Within r2SCAN+rVV10, Fm-3m K2S(111) on R-3m AgScO2(01-12) is found to have an interfacial work of separation of 0.378 J/m2, a minimum interfacial distance of 2.58 angstrom and an interface dipole (ID) of -1.48 eV.
Within LC-ωPBE, AgInTe₂ (space group I-42d, no. 122) (r2SCAN+rVV10 optimized structure) is found to have a calculated minimum direct band gap of 5.25 eV. When it is measured, the smallest direct gap is 1.12 eV (300 K, absorption).